Computed values

Q: What does r2SCAN+rVV10 give for a random alloy of Pb0.5Sc0.5S (space group Fm-3m) (remark: The cell didn't keep the structure that is given, since its atoms moved up to 1.8 Å from their sites and it was strained by 10%, so its values are those of a distorted form)?
A: The V/N is 24.1 Å³/atom.

Task: estimate the r2SCAN+U result for Mn6(PO4)4·H2O (space group No. 9).
Answer: stiffness coefficient c46 1.8 GPa

Task: estimate the a learned potential, on a structure that the potential relaxed and DFT didn't result for In2TiMoO8 (space group No. 3).
Answer: mean atomic volume of the structure optimised with a machine-learned potential and not with DFT 11.45 Å³/atom, formation energy from a machine-learning potential on its own relaxed structure without DFT relaxation -2.275 eV/atom and energy relative to competing phases from a machine-learning potential, on a geometry optimized with the potential but not with DFT -6 meV atom⁻¹

Task: estimate the HSE06 with spin–orbit coupling result for hole transport in scheelite-type LiBiF4.
Answer: thermopower S with 1e+18 carriers/cm³ at 600 K 741 uV/K, thermopower S with 1e+19 carriers/cm³ at 600 K 543 uV/K, thermopower S with 1e+20 carriers/cm³ at 600 K 345 uV/K and thermopower S with 1e+21 carriers/cm³ at 600 K 154 uV/K